With r²SCAN+rVV10, we obtain for Bi₂OS₂ (P4/nmm, tetragonal) a m_e* (∥ ab) of 0.17 m_0 and an effective electron mass in the c direction of 23 m_0. With DFT-r2SCAN, we obtain for LaMgGeF (P4/nmm, tetragonal) a m_e* (∥ ab) of 0.23 m_0 and an effective electron mass in the c direction of 1.5 m_0. Calculations on K₃H₂I₃ (C2/m, monoclinic) with r²SCAN+rVV10 yield an effective mass of electrons along the crystallographic b axis of 0.44 m_0, an electron effective mass at 24° from the a axis of 0.47 m_0 and an effective mass of electrons at an angle of 3° to [101] of 0.99 m_0. Calculations on C14H9NOS (P21) with r²SCAN+rVV10 yield an a-axis electron effective mass of 7.5 m_0 and an effective mass of electrons along the crystallographic b axis of 9.8 m_0. With DFT-r2SCAN, we obtain for La₂O₂(O₂) (C2/m, monoclinic) an effective mass of electrons along the crystallographic b axis of 0.49 m_0, an electron effective mass at 19° from the c axis of 1.1 m_0 and an electron effective mass m* along a direction tilted 19° from the reciprocal axis a* of 2.9 m_0. With r²SCAN+rVV10, we obtain for K₂SeS₂ (Cmc2₁, orthorhombic) an a-axis electron effective mass of 0.30 m_0, an effective electron mass in the c direction of 0.58 m_0 and an effective mass of electrons along the crystallographic b axis of 8.6 m_0. With r²SCAN+rVV10, we obtain for C₁₀H₈Cl₂N₂S₂Sn (C2/c, monoclinic) an effective mass of electrons at an angle of 20° to [101] of 1.6 m_0, an effective mass of electrons along the crystallographic b axis of 32 m_0 and an effective mass of electrons at an angle of 29° to [101̄] of 33 m_0. With r²SCAN+U, we obtain for kagome-staircase manganese orthovanadate an effective electron mass in the c direction of 5.6 m_0, an a-axis electron effective mass of 6.3 m_0 and an effective mass of electrons along the crystallographic b axis of 31 m_0. Calculations on Ac₂CdTcO₆ (C2/m, monoclinic) with DFT-r2SCAN yield an effective mass of electrons at an angle of 26° to [101] of 2.1 m_0, an effective mass of electrons along the crystallographic b axis of 3.2 m_0 and an effective mass of electrons at an angle of 9° to [101̄] of 3.5 m_0. Calculations on BiCrO₃ (bismuth chromite) (Pnma, orthorhombic) with r²SCAN+U yield an a-axis electron effective mass of 0.54 m_0, an effective mass of electrons along the crystallographic b axis of 0.61 m_0 and an effective electron mass in the c direction of 1.0 m_0. Calculations on Ba₂Ca₃Sb₄ (P2₁/c, monoclinic) with r²SCAN+rVV10 yield an a-axis electron effective mass of 1.5 m_0, a m_e* (⊥ ab) of 5.0 m_0 and an effective mass of electrons along the crystallographic b axis of 6.6 m_0. With DFT-r2SCAN, we obtain for PrSc₃(BO₃)₄ (praseodymium scandium borate) (C2/c, monoclinic) an effective mass of electrons at an angle of 4° to [101̄] of 4.3 m_0, an electron effective mass m* along a direction tilted 24° from the reciprocal axis a* of 21 m_0 and an effective mass of electrons along the crystallographic b axis of 24 m_0. Calculations on C₉H₇N₃ (P1̄, triclinic) with r²SCAN+rVV10 yield an electron effective mass at 7° from the c axis of 1.0 m_0, an electron effective mass at 14° from the a axis of 3.8 m_0 and a m_e* at 16° from the (010) plane normal of 5.3 m_0. With r²SCAN+rVV10, we obtain for GeAs2Te4 (Pnma) an effective mass of electrons along the crystallographic b axis of 0.25 m_0, an effective electron mass in the c direction of 0.47 m_0 and an a-axis electron effective mass of 0.51 m_0. With r²SCAN+U+rVV10, we obtain for RbVSbI₆ (P312, trigonal) a m_e* (∥ ab) of 1.5 m_0 and an effective electron mass in the c direction of 1.0 m_0. With r²SCAN+rVV10, we obtain for Tl3NdAc2Te6 (C2/m) an electron effective mass at 3° from the a axis of 0.40 m_0, an effective mass of electrons along the crystallographic b axis of 0.55 m_0 and an effective mass of electrons at an angle of 3° to the normal of the ab plane of 1.4 m_0. With DFT-r2SCAN, we obtain for KYC8O8 (P4/mcc) a m_e* (∥ ab) of 1.4 m_0 and an effective electron mass in the c direction of 1.3 m_0. Calculations on C₉H₉Br₃N₂O₃ (P1̄, triclinic) with r²SCAN+rVV10 yield an electron effective mass at 6° from the a axis of 2.9 m_0 and an effective mass of electrons at an angle of 19° to the normal of the ab plane of 12 m_0. With DFT-r2SCAN, we obtain for Li₆Zn₃(BO₃)₄ (P1̄, triclinic) a m_e* at 15° from the (010) plane normal of 0.51 m_0 and a m_e* perpendicular to that axis of 0.63 m_0. With r²SCAN+rVV10, we obtain for C₁₀H₁₅N₅O₄ (P2₁, monoclinic) an a-axis electron effective mass of 1.9 m_0 and an effective mass of electrons along the crystallographic b axis of 2.2 m_0. With r²SCAN+rVV10, we obtain for VAt₂ (P3̄m1, trigonal) a m_e* (∥ ab) of 1.4 m_0 and an effective electron mass in the c direction of 11 m_0. Calculations on C₄H₁₂CuN₂O₄ (P2₁/c, monoclinic) with r²SCAN+rVV10 yield an electron effective mass at 14° from the c axis of 4.7 m_0 and an electron effective mass m* along a direction tilted 14° from the reciprocal axis a* of 6.8 m_0. Calculations on Rb₂YGaCl₆ (R3̄, rhombohedral) with r²SCAN+rVV10 yield a m_e* (∥ ab) of 0.96 m_0 and an effective electron mass in the c direction of 1.9 m_0. Calculations on C₁₄H₁₀ClN₃Pd (C2/c, monoclinic) with r²SCAN+rVV10 yield an effective mass of electrons at an angle of 11° to [101̄] of 4.8 m_0, an effective mass of electrons along the crystallographic b axis of 6.5 m_0 and an effective mass of electrons at an angle of 23° to [101] of 7.3 m_0. With DFT-r2SCAN, we obtain for CaGe(PO₄)₂ (C2/m, monoclinic) an effective mass of electrons along the crystallographic b axis of 0.50 m_0, an effective mass of electrons at an angle of 14° to [101̄] of 0.95 m_0 and an effective mass of electrons at an angle of 20° to [101] of 1.1 m_0. Calculations on Ac₂IF₅ (Immm, orthorhombic) with DFT-r2SCAN yield an effective electron mass in the c direction of 0.34 m_0, an a-axis electron effective mass of 0.40 m_0 and an effective mass of electrons along the crystallographic b axis of 0.46 m_0. With r²SCAN+rVV10, we obtain for Cs₂InSb (Amm2, orthorhombic) an a-axis electron effective mass of 0.61 m_0, an effective mass of electrons along the crystallographic b axis of 0.74 m_0 and an effective electron mass in the c direction of 1.9 m_0. Calculations on BaSrH₂F₆ (C2/c, monoclinic) with DFT-r2SCAN yield an effective mass of electrons along the crystallographic b axis of 0.50 m_0, an electron effective mass m* along a direction tilted 6° from the reciprocal axis a* of 0.52 m_0 and an electron effective mass at 6° from the c axis of 0.55 m_0. Calculations on KAgScCl₅ (C2/c, monoclinic) with r²SCAN+rVV10 yield an effective mass of electrons at an angle of 4° to the normal of the ab plane of 1.1 m_0, an effective mass of electrons along the crystallographic b axis of 3.6 m_0 and an electron effective mass at 4° from the a axis of 3.7 m_0. Calculations on Rb₂AuCl (Cmcm, orthorhombic) with r²SCAN+rVV10 yield an a-axis electron effective mass of 0.30 m_0 and an effective electron mass in the c direction of 0.51 m_0. Calculations on y-yttrium pyrosilicate with DFT-r2SCAN yield an effective mass of electrons at an angle of 36° to the normal of the ab plane of 0.48 m_0, an effective mass of electrons along the crystallographic b axis of 0.50 m_0 and an electron effective mass at 36° from the a axis of 0.55 m_0. Calculations on Tl2SrNpS4 (P2/m) with r²SCAN+rVV10 yield an a-axis electron effective mass of 2.4 m_0 and an effective mass of electrons along the crystallographic b axis of 2.6 m_0.